Simulation summary

hafnium(IV) selenite (Hf(SeO₃)₂) (P2₁/c), at 300 K | r2SCAN meta-GGA | upper cut-off frequency enclosing 50% of the integrated spectral thermal conductivity κ(ω) 45 1/cm | upper cut-off frequency enclosing 90% of the integrated spectral thermal conductivity κ(ω) 184 1/cm
CuFe₂(AsO₄)₂(OH)₂ (P1̄), at 300 K | r²SCAN+U | upper cut-off frequency enclosing 50% of the integrated spectral thermal conductivity κ(ω) 59 1/cm | upper cut-off frequency enclosing 90% of the integrated spectral thermal conductivity κ(ω) 180 1/cm
Co₂TeO₃ (C2/c), at 300 K | r²SCAN+U | upper cut-off frequency enclosing 50% of the integrated spectral thermal conductivity κ(ω) 42 1/cm | upper cut-off frequency enclosing 90% of the integrated spectral thermal conductivity κ(ω) 131 1/cm
BiNi₂FeO₆ (R3), at 300 K | r²SCAN+U | upper cut-off frequency enclosing 50% of the integrated spectral thermal conductivity κ(ω) 58 1/cm | upper cut-off frequency enclosing 90% of the integrated spectral thermal conductivity κ(ω) 115 1/cm
RbDyO₂ (R3̄m), at 600 K | r2SCAN meta-GGA | upper cut-off frequency enclosing 50% of the integrated spectral thermal conductivity κ(ω) 83 1/cm | upper cut-off frequency enclosing 90% of the integrated spectral thermal conductivity κ(ω) 166 1/cm
Ca₂TaWN₅ (Cmc2₁), at 300 K | r2SCAN meta-GGA | upper cut-off frequency enclosing 50% of the integrated spectral thermal conductivity κ(ω) 72 1/cm | upper cut-off frequency enclosing 90% of the integrated spectral thermal conductivity κ(ω) 205 1/cm
MnO(SeO4) (C2/c), at 300 K | r²SCAN+U | upper cut-off frequency enclosing 50% of the integrated spectral thermal conductivity κ(ω) 76 1/cm | upper cut-off frequency enclosing 90% of the integrated spectral thermal conductivity κ(ω) 296 1/cm
Mg₆PdO₈ (Fm3̄m), at 300 K | r2SCAN meta-GGA | upper cut-off frequency enclosing 50% of the integrated spectral thermal conductivity κ(ω) 100 1/cm | upper cut-off frequency enclosing 90% of the integrated spectral thermal conductivity κ(ω) 337 1/cm
strontium chromate(VI) (SrCrO₄) (I4₁/a), at 600 K | r2SCAN meta-GGA | upper cut-off frequency enclosing 50% of the integrated spectral thermal conductivity κ(ω) 67 1/cm | upper cut-off frequency enclosing 90% of the integrated spectral thermal conductivity κ(ω) 368 1/cm
Sr₆Sb₂AsP (P2₁/c), at 300 K | r²SCAN+rVV10 | upper cut-off frequency enclosing 50% of the integrated spectral thermal conductivity κ(ω) 51 1/cm | upper cut-off frequency enclosing 90% of the integrated spectral thermal conductivity κ(ω) 149 1/cm
CaMgF₄ (C2/c), at 300 K | r2SCAN meta-GGA | upper cut-off frequency enclosing 50% of the integrated spectral thermal conductivity κ(ω) 85 1/cm | upper cut-off frequency enclosing 90% of the integrated spectral thermal conductivity κ(ω) 279 1/cm
CuIn₅Se₈ (P4̄2m), at 600 K | r²SCAN+rVV10 | upper cut-off frequency enclosing 50% of the integrated spectral thermal conductivity κ(ω) 29 1/cm | upper cut-off frequency enclosing 90% of the integrated spectral thermal conductivity κ(ω) 61 1/cm
Y₃AlO₆ (R3̄), at 600 K | r2SCAN meta-GGA | upper cut-off frequency enclosing 50% of the integrated spectral thermal conductivity κ(ω) 73 1/cm | upper cut-off frequency enclosing 90% of the integrated spectral thermal conductivity κ(ω) 185 1/cm
NaCa3RuO6 (R-3c), at 600 K | r2SCAN meta-GGA | upper cut-off frequency enclosing 50% of the integrated spectral thermal conductivity κ(ω) 79 1/cm | upper cut-off frequency enclosing 90% of the integrated spectral thermal conductivity κ(ω) 260 1/cm
BaGeV2O8 (P-3), at 300 K | r2SCAN meta-GGA | upper cut-off frequency enclosing 50% of the integrated spectral thermal conductivity κ(ω) 67 1/cm | upper cut-off frequency enclosing 90% of the integrated spectral thermal conductivity κ(ω) 354 1/cm
Am₄OBr₆ (P6₃mc), at 300 K | r²SCAN+rVV10 | upper cut-off frequency enclosing 50% of the integrated spectral thermal conductivity κ(ω) 17 1/cm | upper cut-off frequency enclosing 90% of the integrated spectral thermal conductivity κ(ω) 59 1/cm
RbBaPS₄ (Pnma), at 300 K | r²SCAN+rVV10 | upper cut-off frequency enclosing 50% of the integrated spectral thermal conductivity κ(ω) 28 1/cm | upper cut-off frequency enclosing 90% of the integrated spectral thermal conductivity κ(ω) 156 1/cm
CuMoO4-III (P-1), at 600 K | r2SCAN meta-GGA | upper cut-off frequency enclosing 50% of the integrated spectral thermal conductivity κ(ω) 70 1/cm | upper cut-off frequency enclosing 90% of the integrated spectral thermal conductivity κ(ω) 322 1/cm
LaOSe (Cmce), at 300 K | r2SCAN meta-GGA | upper cut-off frequency enclosing 50% of the integrated spectral thermal conductivity κ(ω) 54 1/cm | upper cut-off frequency enclosing 90% of the integrated spectral thermal conductivity κ(ω) 302 1/cm
namansilite (NaMnSi₂O₆), at 300 K | r²SCAN+U | upper cut-off frequency enclosing 50% of the integrated spectral thermal conductivity κ(ω) 82 1/cm | upper cut-off frequency enclosing 90% of the integrated spectral thermal conductivity κ(ω) 282 1/cm
La₆IrO₁₂ (R3̄), at 600 K | r2SCAN meta-GGA | upper cut-off frequency enclosing 50% of the integrated spectral thermal conductivity κ(ω) 53 1/cm | upper cut-off frequency enclosing 90% of the integrated spectral thermal conductivity κ(ω) 134 1/cm
LaAsP₄ (P2₁/m), at 600 K | r2SCAN meta-GGA | upper cut-off frequency enclosing 50% of the integrated spectral thermal conductivity κ(ω) 46 1/cm | upper cut-off frequency enclosing 90% of the integrated spectral thermal conductivity κ(ω) 122 1/cm
Cs₂LiVO₄ (Cmc2₁), at 300 K | r2SCAN meta-GGA | upper cut-off frequency enclosing 50% of the integrated spectral thermal conductivity κ(ω) 33 1/cm | upper cut-off frequency enclosing 90% of the integrated spectral thermal conductivity κ(ω) 142 1/cm
SrCaTe₂ (P4/mmm), at 600 K | r²SCAN+rVV10 | upper cut-off frequency enclosing 50% of the integrated spectral thermal conductivity κ(ω) 52 1/cm | upper cut-off frequency enclosing 90% of the integrated spectral thermal conductivity κ(ω) 99 1/cm
NiPtO₄ (Cmmm), at 600 K | r²SCAN+U | upper cut-off frequency enclosing 50% of the integrated spectral thermal conductivity κ(ω) 110 1/cm | upper cut-off frequency enclosing 90% of the integrated spectral thermal conductivity κ(ω) 220 1/cm
ZnPSeS₂ (C2/m), at 300 K | r²SCAN+rVV10 | upper cut-off frequency enclosing 50% of the integrated spectral thermal conductivity κ(ω) 37 1/cm | upper cut-off frequency enclosing 90% of the integrated spectral thermal conductivity κ(ω) 88 1/cm
La2CoPtO6 (P21/c), at 600 K | r²SCAN+U | upper cut-off frequency enclosing 50% of the integrated spectral thermal conductivity κ(ω) 55 1/cm | upper cut-off frequency enclosing 90% of the integrated spectral thermal conductivity κ(ω) 161 1/cm
cupric selenate (CuSeO₄) (P1̄), at 300 K | r2SCAN meta-GGA | upper cut-off frequency enclosing 50% of the integrated spectral thermal conductivity κ(ω) 57 1/cm
scheelite-type potassium tetraoxorhenate(VII), at 300 K | r2SCAN meta-GGA | upper cut-off frequency enclosing 50% of the integrated spectral thermal conductivity κ(ω) 32 1/cm
Mg₆MnVO₈ (P4/mmm), at 600 K | r²SCAN+U | upper cut-off frequency enclosing 50% of the integrated spectral thermal conductivity κ(ω) 100 1/cm | upper cut-off frequency enclosing 90% of the integrated spectral thermal conductivity κ(ω) 313 1/cm
YGaO₃ (C2/c), at 300 K | r2SCAN meta-GGA | upper cut-off frequency enclosing 50% of the integrated spectral thermal conductivity κ(ω) 60 1/cm | upper cut-off frequency enclosing 90% of the integrated spectral thermal conductivity κ(ω) 188 1/cm
Y₃ScO₆ (Cmc2₁), at 300 K | r2SCAN meta-GGA | upper cut-off frequency enclosing 50% of the integrated spectral thermal conductivity κ(ω) 68 1/cm | upper cut-off frequency enclosing 90% of the integrated spectral thermal conductivity κ(ω) 182 1/cm